Simulation summary

With PBEsol+DMFT, we obtain for Hf5TiS6 [#189] an electronic heat capacity coefficient γ of 2.11 mJ/(mol K²).
With DFT (r2SCAN), we obtain for Ca2ZrTiAs4 [P2/m] an energy above hull of 13 meV/atom, a cohesive energy of 4.54 eV/atom, a states at Fermi level of 0.17 per eV per atom, an unenhanced Sommerfeld coefficient of 3.12 mJ/(mol K²) and a density of 4.86 g/cm³.